First-principles data

Compound; Space group; Theory; Remark; Result
KBeSnCl5; C2/c; r2SCAN+rVV10; -; "convex hull distance ΔE_hull 65 meV/atom; crystal binding energy relative to isolated atoms 3.49 eV/atom; crystallographic density D_x 2.59 g/cm^3; formation energy E_f calculated with spin–orbit coupling (SOC) -1.632 eV/atom"
ErMn12; I-4m2, #119; r2SCAN; -; "reflectivity (450 nm) 46 %; reflectivity (550 nm) 46 %; reflectivity (633 nm) 49 %; reflectivity (650 nm) 50 %"
Fr2Np3O8(TeO3)2; P-1, #2; r2SCAN+U; -; "convex hull distance ΔE_hull 1 meV/atom; crystallographic density D_x 6.43 g/cm^3"
Ca2IrCuAl; Imm2, #44; r2SCAN; -; "zz component of the Ca electric-field-gradient tensor in its principal axis system -3.52 ×10²¹ V/m²; EFG asymmetry parameter η at the Ca site 0.67; magnitude of C_Q(Ca) 3.47 MHz; highest NQR transition frequency for Ca 0.709 MHz; zz component of the Cu electric-field-gradient tensor in its principal axis system -8.33 ×10²¹ V/m²; EFG asymmetry parameter η at the Cu site 0.47"
NiTi–amorphous HfSiO4 interface; -; r2SCAN with HSE06 band edges; "a learned potential made the glass; doubtful"; hole injection barrier 4.821 eV
Na3Ba7Pt2; Cmmm, #65; r2SCAN; -; "average net Bader charge per Na atom -0.44 e; average net Bader charge per Ba atom 0.77 e; average net Bader charge per Pt atom -2.05 e"
orthorhombic SrH2 (100)/cubic ZnS (110); -; r2SCAN+rVV10 with HSE06 band edges; -; "valence-band edge of SrH2 above that of ZnS -0.658 eV; conduction-band edge of SrH2 above that of ZnS 0.149 eV"
Ga3Si–amorphous HfO2 interface; -; r2SCAN; a learned potential made the glass; "work function of the separated electrode 4.298 eV; unrelaxed work of separation 1.167 J/m2"
Hf4TiSe8Te2; P3m1, #156; LDA; doubtful: it includes the strain energy of another functional's geometry; enthalpy of formation -1.16 eV/atom
ordered Mg0.375Zn0.625; Cmmm, #65; r2SCAN; -; "L* 95; CIE 1976 a* coordinate 0.00; CIE 1976 b* coordinate 0.00; colour coordinate C* (CIELAB) 0.00"
HfV3In2C2; P3m1, #156; PET-MAD-S 1.6 (machine-learned potential); -; "elastic stiffness constant C44 90.59 GPa; VRH Poisson's ratio 0.228; polycrystalline longitudinal elastic wave velocity v_l 5.407 km/s; polycrystalline shear wave velocity 3.212 km/s; Θ_D (elastic) 435.4 K"
PtBiTe; Pmn21, #31; HISS; -; mean density of states in a window of roughly ±0.2 eV centred on E_F 0.413 states/eV per atom